First-principles data

r²SCAN with HSE06 band edges gives a vacancy on the sulfur sublattice in Tl3BS3 (space group P21/m) (Wyckoff 4f, x = 0.25, y = 0.59, z = 0.18, most favourable chemical potentials for this defect) (remark: further charges may be stable) a defect formation energy ΔHD,q (q = +2, EF = EV) of -0.54 eV, a defect formation energy ΔHD,q (q = +1, EF = EV) of 0.99 eV, a defect formation energy ΔHD,q (q = 0, EF = EV) of 2.37 eV, a defect formation energy ΔHD,q (q = -1, EF = EV) of 4.21 eV and a defect formation energy ΔHD,q (q = -2, EF = EV) of 6.02 eV. r²SCAN with HSE06 band edges predicts that a native vanadium interstitial in scheelite-type lutetium orthovanadate (space group I41/a) (under the most favorable growth conditions for the defect) has a defect formation energy ΔHD,q (q = -1, EF = EV) of 5.54 eV. r²SCAN+rVV10 with HSE06 band edges gives a vacancy on the zinc sublattice in CdZnTe2 (space group I-42d) (under the most favorable growth conditions for the defect) a defect formation energy ΔHD,q (q = -2, EF = EV) of 2.56 eV. r²SCAN+rVV10 with HSE06 band edges predicts that a potassium-on-barium substitution in BaIn2Se4 (space group Fddd) (8b site (0.12, 0.12, 0.62), under growth conditions most favorable to the defect) (remark: further charges may be stable) has a defect formation energy ΔHD,q (q = 0, EF = EV) of 0.95 eV and a defect formation energy ΔHD,q (q = -1, EF = EV) of 1.37 eV. r²SCAN with HSE06 band edges predicts that a carbon-on-arsenic substitution in MgSiAsP (space group I212121) (under the most favorable growth conditions for the defect) (remark: further charges may be stable) has a defect formation energy ΔHD,q (q = -1, EF = EV) of 3.18 eV. r²SCAN with HSE06 band edges predicts that a nitrogen-on-oxygen substitution in BaSbO2Cl (space group Cmcm) (under the most favorable growth conditions for the defect) (remark: further charges may be stable) has a defect formation energy ΔHD,q (q = 0, EF = EV) of 2.75 eV and a defect formation energy ΔHD,q (q = -1, EF = EV) of 4.32 eV. r²SCAN with HSE06 band edges gives a native fluorine interstitial in BiB2O4F (space group P32) (under the most favorable growth conditions for the defect) a defect formation energy ΔHD,q (q = 0, EF = EV) of 3.10 eV and a defect formation energy ΔHD,q (q = -1, EF = EV) of 4.34 eV. r²SCAN with HSE06 band edges gives N on O's site in quartz-type BAsO4 (space group P3121) (site 6c at 0.13 0.72 0.29, in the growth that favours it most) a defect formation energy ΔHD,q (q = +1, EF = EV) of 2.86 eV, a defect formation energy ΔHD,q (q = 0, EF = EV) of 4.23 eV and a defect formation energy ΔHD,q (q = -1, EF = EV) of 7.57 eV. r²SCAN with HSE06 band edges predicts that a lanthanum-on-strontium substitution in SrBi6O4(PO4)4 (space group P-1) (under the most favorable growth conditions for the defect) has a defect formation energy ΔHD,q (q = +1, EF = EV) of -3.43 eV, a defect formation energy ΔHD,q (q = 0, EF = EV) of 0.56 eV and a defect formation energy ΔHD,q (q = -1, EF = EV) of 4.88 eV. r²SCAN with HSE06 band edges gives a native sulfur interstitial in Rb2Cu2TiS4 (space group P42/mcm) (under the most favorable growth conditions for the defect) a defect formation energy ΔHD,q (q = -1, EF = EV) of 3.75 eV and a defect formation energy ΔHD,q (q = -2, EF = EV) of 6.61 eV. r²SCAN+rVV10 with HSE06 band edges gives a native selenium interstitial in spinel Y2MgSe4 (under the most favorable growth conditions for the defect) a defect formation energy ΔHD,q (q = +2, EF = EV) of 0.78 eV, a defect formation energy ΔHD,q (q = +1, EF = EV) of 0.84 eV, a defect formation energy ΔHD,q (q = 0, EF = EV) of 1.31 eV and a defect formation energy ΔHD,q (q = -2, EF = EV) of 5.92 eV. r²SCAN with HSE06 band edges predicts that a lithium-on-cadmium substitution in Ag4CdSi2S7 (space group Cc) (under the most favorable growth conditions for the defect) has a defect formation energy ΔHD,q (q = +1, EF = EV) of 0.99 eV, a defect formation energy ΔHD,q (q = 0, EF = EV) of 0.58 eV and a defect formation energy ΔHD,q (q = -1, EF = EV) of 0.76 eV. r²SCAN with HSE06 band edges predicts that an oxygen-on-fluorine substitution in ZnAu2F8 (space group P21/c) (at (0.07, 0.1, 0.19), Wyckoff 4e, for the growth condition that minimizes the defect's E_f) has a defect formation energy ΔHD,q (q = 0, EF = EV) of 2.02 eV and a defect formation energy ΔHD,q (q = -1, EF = EV) of 5.17 eV. r²SCAN with HSE06 band edges predicts that N on O's site in YCoO3 (space group Pnma) (site 8d at 0.2 0.55 0.69, in equilibrium with the phases into which the crystal would decompose) has a defect formation energy ΔHD,q (q = 0, EF = EV) of 3.94 eV and a defect formation energy ΔHD,q (q = -1, EF = EV) of 6.57 eV. r²SCAN with HSE06 band edges predicts that Li on Sr's site in Sr2(NO3)(OH)3 (space group P-62m) (in equilibrium with the phases into which the crystal would decompose) (remark: further charges may be stable) has a defect formation energy ΔHD,q (q = +1, EF = EV) of 3.20 eV, a defect formation energy ΔHD,q (q = 0, EF = EV) of 2.48 eV and a defect formation energy ΔHD,q (q = -1, EF = EV) of 4.38 eV. r²SCAN with HSE06 band edges predicts that a nitrogen-on-oxygen substitution in GeAs2O4 (space group P21/c) (at (0.17, 0.23, 0.81), Wyckoff 4e, for the growth condition that minimizes the defect's E_f) has a defect formation energy ΔHD,q (q = +1, EF = EV) of 1.54 eV, a defect formation energy ΔHD,q (q = 0, EF = EV) of 2.02 eV and a defect formation energy ΔHD,q (q = -1, EF = EV) of 3.50 eV. r²SCAN with HSE06 band edges gives a fluorine-on-sulfur substitution in K2ZnSb(SH)S3 (space group P-1) (2i site at (0.22, 0.61, 0.95), in equilibrium with the host's decomposition products) a defect formation energy ΔHD,q (q = +1, EF = EV) of -0.23 eV and a defect formation energy ΔHD,q (q = -1, EF = EV) of 3.88 eV. r²SCAN+rVV10 with HSE06 band edges predicts that interstitial H in Ag3VSe3S (space group R3m) (in the growth that favours it most) (remark: further charges may be stable) has a defect formation energy ΔHD,q (q = +1, EF = EV) of 1.28 eV, a defect formation energy ΔHD,q (q = 0, EF = EV) of 1.23 eV and a defect formation energy ΔHD,q (q = -1, EF = EV) of 2.97 eV. r²SCAN with HSE06 band edges gives a vacancy on the arsenic sublattice in CoAsS (cobalt sulfarsenide) (space group Pmn21) (under the most favorable growth conditions for the defect) (remark: further charges may be stable) a defect formation energy ΔHD,q (q = -2, EF = EV) of 2.60 eV. r²SCAN with HSE06 band edges predicts that I on Te's site in BeTe (space group F-43m) (in the growth that favours it most) (remark: further charges may be stable) has a defect formation energy ΔHD,q (q = +1, EF = EV) of 0.02 eV. r²SCAN+rVV10 with HSE06 band edges predicts that interstitial hydrogen in AgMg2InTe4 (space group I-42m) (under the most favorable growth conditions for the defect) has a defect formation energy ΔHD,q (q = +1, EF = EV) of 0.77 eV and a defect formation energy ΔHD,q (q = -1, EF = EV) of 3.13 eV. r²SCAN with HSE06 band edges predicts that a silicon-on-aluminum substitution in Ga7AlP8 (space group F-43m) (under the most favorable growth conditions for the defect) has a defect formation energy ΔHD,q (q = +1, EF = EV) of -0.97 eV, a defect formation energy ΔHD,q (q = 0, EF = EV) of 1.26 eV and a defect formation energy ΔHD,q (q = -1, EF = EV) of 3.74 eV. r²SCAN with HSE06 band edges gives a chlorine-on-sulfur substitution in Li4P2S6 (lithium hexathiohypodiphosphate) (space group P-3m1) (6i site at (0.23, 0.77, 0.24), under the growth conditions most favorable for the defect) a defect formation energy ΔHD,q (q = +1, EF = EV) of -0.21 eV, a defect formation energy ΔHD,q (q = 0, EF = EV) of 1.57 eV and a defect formation energy ΔHD,q (q = -1, EF = EV) of 3.61 eV. r²SCAN with HSE06 band edges gives a magnesium-on-lanthanum substitution in pyrochlore lanthanum hafnate (space group Fd-3m) (under the most favorable growth conditions for the defect) a defect formation energy ΔHD,q (q = +1, EF = EV) of 1.86 eV, a defect formation energy ΔHD,q (q = 0, EF = EV) of 2.18 eV and a defect formation energy ΔHD,q (q = -1, EF = EV) of 3.06 eV.